Calculated properties

formula & symmetry & lab value & method & isochoric heat capacity (50 K) [J/(mol K)] & isochoric heat capacity (100 K) [J/(mol K)] & isochoric heat capacity (200 K) [J/(mol K)] & isochoric heat capacity (298 K) [J/(mol K)] & isochoric heat capacity (600 K) [J/(mol K)] & isochoric heat capacity (1000 K) [J/(mol K)] \\
\hline
chromium titanium telluride Cr2TiTe4 & C2/m & - & r2SCAN+rVV10 & 62.3 & 122.5 & 158.2 & 166.6 & 172.9 & 173.6 \\
MgBe2N2 & P-3m1 & - & r²SCAN & 1.0 & 10.0 & 43.0 & 71.0 & 106.0 & 117.5 \\
LaHO & P4/nmm & - & r²SCAN & 10.2 & 24.3 & 41.1 & 51.3 & 65.7 & 71.1 \\
10H-ZnS & P63mc & ZnS (sphalerite, F-43m): heat capacity = 11 cal/(mol K) (298 K) & r²SCAN & 11.6 & 25.4 & 40.0 & 45.0 & 48.6 & 49.4 \\
Hf-Hg compound Hf2Hg & I4/mmm & - & r²SCAN & 40.8 & 62.4 & 71.4 & 73.2 & 74.4 & 74.7 \\
scandium cobalt silicide Sc2CoSi2 & C2/m & - & r²SCAN & 13.5 & 52.5 & 95.5 & 109.5 & 120.5 & 123.0 \\
La3MgAlS7 & P63 & - & r²SCAN & 67 & 160 & 244 & 271 & 292 & 296 \\
BaCuO2(O2) & P-1 & - & r²SCAN & 29.4 & 63.0 & 100.2 & 118.2 & 138.6 & 145.2 \\
ordered Mg0.5Hg0.5S & Cm & - & r²SCAN & 15.4 & 27.4 & 40.8 & 45.4 & 48.6 & 49.4 \\
strontium cobalt nitride SrCoN3 & C2/m & - & r²SCAN & 24.5 & 50.5 & 79.0 & 94.0 & 111.5 & 118.5 \\
copper gold sulfide CuAuS & Cmcm & - & r²SCAN & 31.2 & 47.4 & 63.0 & 68.7 & 73.2 & 74.1 \\
Mn-Pd compound Mn7Pd9 & I4/mmm & - & r²SCAN & 112 & 266 & 357 & 379 & 394 & 397 \\
La2TeI2 & R-3m & - & r2SCAN+rVV10 & 72.5 & 105.5 & 119.5 & 122.0 & 124.0 & 124.5 \\
lithium magnesium aluminum fluoride LiMgAlF6 & P321 & - & r²SCAN & 14.4 & 58.5 & 135.9 & 173.7 & 209.7 & 218.7 \\
Rb3Ta(O2)4 & I-42m & - & r²SCAN & 83 & 140 & 205 & 239 & 278 & 292 \\
MnPd7 & Fm-3m & - & r²SCAN & 63.2 & 139.2 & 180.8 & 191.2 & 197.6 & 198.4 \\